First-principles data

Ca3Mn5Cl16 in Cm, monoclinic
functional: r2SCAN+U+rVV10
mean Bader basin volume V_Bader of Ca: 12.8 Å^3
mean Bader basin volume V_Bader of Mn: 11.5 Å^3
mean Bader basin volume V_Bader of Cl: 30.9 Å^3